Simulation summary

DFT (PBE) gives Ho2Hf3CrSb3 (P63/mcm) a volume of the unit cell (18 atoms) of 399.8 Å³.
r²SCAN+rVV10 predicts that Tl2SeBr4Cl2 (I4/mmm) has a volume of the conventional unit cell of 519.1 Å³, a number of atoms in the cell of 18 and a volume per atom of 28.84 Å³.
r²SCAN+rVV10 predicts that Y4CuTe3 (R-3m) has a unit cell volume (hexagonal axes, Z = 3) of 661.9 Å³.
PET-OMat-S (machine-learned potential) predicts that yttrium iridium silicide (Y₂IrSi) (Amm2, no. 38) has a volume of the conventional unit cell (8 atoms) of 176.5 Å³.
DFT (PBEsol) predicts that SnPbZrTiO₆ (Pmm2, no. 25) has a cell volume V of 135.1 Å³ and a number of atoms in the cell of 10.
r²SCAN+U predicts that CoGa3O6 (P21/m) has a unit cell volume of 202.4 Å³ and a number of formula units Z of 2.
DFT (r2SCAN) predicts that DyPd2In (Fm-3m) has a cell volume V (16 atoms) of 305.4 Å³.
r²SCAN+rVV10 predicts that EuNi2P4 (Fddd) has a volume of the conventional unit cell (56 atoms) of 905.5 Å³ and a volume per atom of 16.17 Å³.
PET-OMAD-S (machine-learned potential) gives ScTi3P2 (I4mm) a conventional cell volume (12 atoms) of 181.9 Å³.
vdW-DF-cx gives B2 AuZn (Pm-3m, no. 221) a volume of the conventional unit cell (Z = 1) of 30.21 Å³.
DFT (PBEsol) gives gold indium manganese oxide (AuInMn₃O₈) (Cm, no. 8) a unit cell volume (Z = 2) of 287.0 Å³.
r²SCAN+U gives lithium iron(III) diphosphate (LiFeP₂O₇) (P2₁, no. 4) a volume of the conventional unit cell of 258.3 Å³ and a number of formula units Z of 2.
r²SCAN+rVV10 gives Sr₂Zn₂In₂GaSn₃ (C2, no. 5) a conventional cell volume of 510.4 Å³ and a number of atoms in the cell of 20.
DFT (r2SCAN) predicts that the La-Cu-In compound La₂Cu₆In (P-3m1, no. 164) has a unit cell volume of 165.3 Å³ and a number of atoms in the cell of 9.
MACE-MPA-0 (machine-learned potential) gives zirconium hafnium oxide (Zr₃Hf₂O₁₀) (C2/m, no. 12) a volume of the unit cell of 336.5 Å³ and a number of formula units Z of 2.
SevenNet-l3i5 (machine-learned potential) predicts that InGaScAlSe₆ (R3, no. 146) has a cell volume (hexagonal axes, 30 atoms) of 710.6 Å³ and a volume per atom of 23.69 Å³.
DFT (r2SCAN) gives RbBeSb (P-6m2) a cell volume of 89.76 Å³ and a number of formula units Z of 1.
r²SCAN+rVV10 predicts that Tl₄SeCl₂ (I-42d, no. 122) has a unit cell volume (Z = 4) of 841.4 Å³.
SCAN predicts that sodium aluminum hydride (Na₂AlH₅) (P4/mmm, no. 123) has a volume of the conventional unit cell (8 atoms) of 95.43 Å³.
rev-vdW-DF2 predicts that Lu(NO₂)Cl₂ (Amm2, no. 38) has a unit cell volume of 238.2 Å³ and a number of formula units Z of 2.
DFT (PBEsol) gives MgCd₂Y₃Au₂Ag (Ama2, no. 40) a unit cell volume (Z = 4) of 791.4 Å³.
DFT (r2SCAN) gives Pu₂Hf₂O₅S₂ (I4/mmm, no. 139) a volume of the unit cell of 374.7 Å³, a number of atoms in the cell of 22 and a volume per atom of 17.03 Å³.
DFT (r2SCAN) gives rutile TaO2 (P42/mnm) a cell volume of 70.27 Å³ and a number of formula units Z of 2.
MACE-MPA-0 (machine-learned potential) gives ordered CuIn₁.₅Ga₀.₅Te₄ (F222, no. 22) (remark: doubtful: it relaxed to a cell whose proportions differ from the given one's by over 8%) a conventional cell volume (56 atoms) of 1847 Å³.